Computed values

According to PET-OMat-S (machine-learned potential), a Ge(Al) center (site 4 of 4) in CaMg3Al8 [P3m1] (1 in 24) has a substitution energy of 0.09 eV.

According to HSE06, GeSeS [P21/c] has a calculated least direct gap of 3.02 eV.

According to LDA, FeIrPt6 [I4/mmm] has a density of states within about 0.2 eV of the Fermi level of 0.940 states/eV per atom, a spin polarisation near the Fermi level of 8.28 % and a largest spin moment on one atom of 2.924 μB.

At the r2SCAN level, Na2PdH2 [I4/mmm] shows a quadrupole coupling size (Pd) of 324 MHz, a highest NQR line (Pd) of 97.2 MHz, a field gradient Vzz (H) of 0.86 ×10²¹ V/m², a field gradient's asymmetry (H) of 0.00, a quadrupole coupling size (H) of 0.060 MHz and a highest NQR line (H) of 0.045 MHz.

According to r2SCAN, ordered Hf0.3Zr0.7 [Immm] has a volume of 23.0 Å³/atom.

At the r2SCAN level, Ti2PdIn [P4/mmm] shows a largest spin moment within a sphere of 0.81 μB.

At the r2SCAN level, MnAl2Se3S [P1] shows a hole mass (at 15° from [1−1−1]) of 1.4 m_e, a hole mass (at 22° from [110]) of 4.0 m_e and a hole mass (at 13° from [101]) of 6.9 m_e.

At the HSE06 level, Hf2ON2 [C2/m] shows a calculated least direct gap of 3.20 eV, a calculated band gap with spin-orbit coupling of 2.82 eV and a calculated least direct gap with spin-orbit coupling of 3.15 eV.